DFT results

Within DFT-r2SCAN, Li2NaTaS4 [P-42m, No. 111] ((001) biaxial strain, ε = +4.5%) is found to have a V/N of 34.5 Å^3/atom.
C3H6KO7P [P212121] was studied in r²SCAN+rVV10, where its E_above_hull equals 125 meV atom⁻¹, its cohesive energy Ec equals 4.65 eV per atom and its ρ equals 1.94 g/cm3.
ScTa2C3 [P-3m1, No. 164] was studied in DFT-r2SCAN, where its heat of formation equals -0.80 eV per atom.
Within DFT-r2SCAN, Sr2Au3Bi [Fmmm, No. 69] is found to have a reflectance at 450 nm of 43 %, a reflectance at 550 nm of 41 %, a reflectance at 633 nm of 52 % and a reflectance at 650 nm of 53 %.
Within r²SCAN+rVV10, C10H12I4N2Pb [P21/c] is found to have a shortest N–H bond length of 1.03 Å, a shortest H–C bond length of 1.08 Å, a first-neighbor distance r(C–C) of 1.37 Å, a shortest H–I bond length of 2.44 Å and a shortest Pb–I bond length of 3.19 Å.
Within DFT-r2SCAN, Mg6CoIn2 [P-62m, No. 189] is found to have a heat of formation of -0.02 eV per atom.
Within DFT-r2SCAN, a-Ir14P25Si5Zr56 (remark: a learned potential made the glass; this method failed its lab check) is found to have a total thermal conductivity κ_tot at 100 K of 1.39 W m-1 K-1, a total thermal conductivity κ_tot at 150 K of 1.97 W m-1 K-1, a total thermal conductivity κ_tot at 200 K of 2.53 W m-1 K-1, a total thermal conductivity κ_tot at 250 K of 3.08 W m-1 K-1, a total thermal conductivity κ_tot at 400 K of 4.75 W m-1 K-1 and a total thermal conductivity κ_tot at 500 K of 5.89 W m-1 K-1.
Cu(CO)(HSO4) [P21/c, No. 14] was studied in r²SCAN+rVV10 shifted to the HSE06 gap, where its threshold energy for direct absorption of 1 per micrometer equals 5.27 eV, its calculated absorption onset relative to the band gap equals 0.19 eV, its threshold energy for direct absorption of 10 per micrometer equals 5.43 eV, its optical absorption coefficient for vertical transitions at a wavelength of 589 nm equals 0.00 per μm and its photovoltaic efficiency limit of a 0.5 μm film from direct optical transitions equals 0.0 %.
Within DFT-r2SCAN, La2AgGa7 [P-4m2] is found to have a DOS at EF of 0.18 per eV per atom.
Electrons in cubic Ba2BiTaO6 [Fm-3m] was studied in HSE06+SOC, where its Seebeck coefficient at 600 K and a carrier concentration of 1e+18 cm⁻³ equals -641 μV K⁻¹, its Seebeck coefficient at 600 K and a carrier concentration of 1e+19 cm⁻³ equals -444 μV K⁻¹, its Seebeck coefficient at 600 K and a carrier concentration of 1e+20 cm⁻³ equals -252 μV K⁻¹ and its Seebeck coefficient at 600 K and a carrier concentration of 1e+21 cm⁻³ equals -103 μV K⁻¹.
a (100)-oriented Cs2AgCuBr6 surface [I4/mmm, No. 139] (14.8 Å thick) was studied in SOGGA, where its calculated electronic band gap equals 0.48 eV.
Within DFT-r2SCAN, SrMg4Ge2 [P42/mnm, No. 136] is found to have a stiffness matrix element C11 of 91.8 GPa, a stiffness matrix element C12 of 26.6 GPa, a stiffness matrix element C13 of 22.9 GPa, a stiffness matrix element C33 of 111 GPa, a stiffness matrix element C44 of 35.1 GPa and a stiffness matrix element C66 of 26.6 GPa.
Nb5B6 [Cmmm, No. 65] was studied in DFT-r2SCAN, where its heat of formation equals -0.85 eV per atom.
BaEu(OH)2Cl2 [P3m1, No. 156] was studied in DFT-r2SCAN, where its μ_Eu equals 6.77 Bohr magnetons.
Pd7ZnP2 [I4/mmm] was studied in DFT-r2SCAN, where its stiffness matrix element C11 equals 240 GPa, its stiffness matrix element C12 equals 154 GPa, its stiffness matrix element C13 equals 127 GPa, its stiffness matrix element C33 equals 250 GPa, its stiffness matrix element C44 equals 44.1 GPa and its stiffness matrix element C66 equals 72.4 GPa.
HfZrIn6 [P4/mmm, No. 123] was studied in DFT-PBEsol, where its V/N equals 21.6 Å^3/atom.
Mo(110) on SeO2(100) was studied in r²SCAN+rVV10 with HSE06 band edges (remark: this method failed a lab check: a barrier's change between two metals on one substrate), where its electron Schottky barrier equals 2.56 eV and its hole Schottky barrier equals 2.45 eV.
Sr3Mn2VO9 [P2/c, No. 13] was studied in r²SCAN+U, where its slope of Eg versus pressure equals -24.1 meV/GPa, its calculated derivative of the band gap with respect to ln V equals 3.69 eV, its calculated volume deformation potential of the minimum direct band gap equals 3.50 eV, its volume dependence of the magnetic moment, ∂ln m/∂ln V equals 0.44 and its modulus of hydrostatic compression equals 153 GPa.
Cs3Mg2Br7 [I4/mmm] was studied in r²SCAN+rVV10, where its V/N equals 33.6 Å^3/atom.
Within DFT-r2SCAN, phosgenite (Pb2(CO3)Cl2) is found to have an rms vibrational amplitude of lead along a single axis at T = 298 K of 0.144 Å, an rms vibrational amplitude of carbon along a single axis at T = 298 K of 0.106 Å, an rms vibrational amplitude of oxygen along a single axis at T = 298 K of 0.130 Å and an rms vibrational amplitude of chlorine along a single axis at T = 298 K of 0.152 Å.
Within r²SCAN+rVV10, C20H38N2O8 [P-1, No. 2] is found to have a stiffness matrix element C44 of 8.0 GPa, a stiffness matrix element C55 of 8.1 GPa, a stiffness matrix element C66 of 5.2 GPa, a stiffness matrix element C14 of -0.7 GPa, a stiffness matrix element C15 of -4.0 GPa and a stiffness matrix element C16 of 1.2 GPa.
Within DFT-r2SCAN, MoMn2PtN [P4/mmm, No. 123] is found to have a calculated electronic band gap of 0.00 eV.
ErAuCu4 [F-43m, No. 216] was studied in DFT-PBEsol, where its DOS within ~0.4 eV of EF equals 1.199 states/eV per atom, its spin polarization near the Fermi level equals -60.32 % and its maximum spin magnetic moment on a single atom equals 2.598 Bohr magnetons.
Zr3AuAl3 [Cmcm, No. 63] was studied in DFT-r2SCAN, where its bare intraband plasma frequency ħω_p equals 3.34 eV, its lowest unscreened intraband plasma energy over electric-field directions equals 2.29 eV, its energy of the lowest plasmon mode equals 16.03 eV, its solar absorptance of an opaque sample equals 46 %, its light transmittance τv of a 10 nm layer equals 31 % and its hyperbolic bandwidth equals 0.00 eV.
Within DFT-r2SCAN, MgGaCrS4 [Imma, No. 74] is found to have a net magnetization of 0.00 μ_B/atom.
Within HSE06+SOC, ThAgPO [P4/nmm, No. 129] is found to have a thermopower S (undoped, a direction, 300 K) of -123 μV K⁻¹, a thermopower S (undoped, a direction, 600 K) of -78 μV K⁻¹, a thermopower S (undoped, a direction, 900 K) of -57 μV K⁻¹, an intrinsic c-axis thermopower at 300 K of 86 μV K⁻¹, an intrinsic c-axis thermopower at 600 K of 65 μV K⁻¹ and an intrinsic c-axis thermopower at 900 K of 68 μV K⁻¹.
AgCd2InS4 [I-42m, No. 121] was studied in r²SCAN+rVV10, where its B/G equals 4.24, its longitudinal speed of sound equals 4.12 km/s, its transverse speed of sound equals 1.75 km/s, its mean sound velocity vm equals 1.97 km/s, its θD equals 202 K and its glass limit of κ_lat equals 0.50 W m-1 K-1.
SrYAgTe2S [Cmcm, No. 63] was studied in r²SCAN+rVV10 shifted to the HSE06 gap, where its calculated absorption onset relative to the band gap equals 0.56 eV, its threshold energy for direct absorption of 10 per micrometer equals 3.05 eV, its optical absorption coefficient for vertical transitions at a wavelength of 589 nm equals 0.62 per μm and its photovoltaic efficiency limit of a 0.5 μm film from direct optical transitions equals 13.8 %.
Within r²SCAN+U, FeCrF6 [R-3] (at 300 K) is found to have a κ_lat of 10 W m-1 K-1, a lattice contribution to thermal conductivity in the isotopically pure limit of 10 W m-1 K-1, a lattice thermal conductivity at a grain size of 100 nm of 7.6 W m-1 K-1, a thermal diffusivity of the lattice of 3.7 mm²/s, a heat capacity at constant volume (Cv) of 2.78 MJ/(m³ K) and a Cv-weighted anharmonic phonon linewidth as % of frequency of 1.8.
Within phonons alone in r²SCAN, at 300 K, Pr3Mg4Tl4 [Immm, No. 71] is found to have a r2SCAN electron mean free path at 300 K of 9.5 nm.
Within r²SCAN+rVV10, La6SbAs3Se2 [C2/m] is found to have a mean energy of the filled antimony 5p states measured from the Fermi level of -2.28 eV, a 4s orbital population per As atom (occupied states) of 1.5, a mean energy of the filled arsenic 4s states measured from the Fermi level of -10.51 eV, a 4p orbital population per As atom (occupied states) of 3.8, a mean energy of the filled arsenic 4p states measured from the Fermi level of -2.54 eV and a 4p orbital population per Se atom (occupied states) of 4.6.
Within DFT-HSE06, Li6MnBr8 [Fm-3m] is found to have a maximum absolute local magnetic moment on Mn (atomic-sphere integration) of 4.56 Bohr magnetons.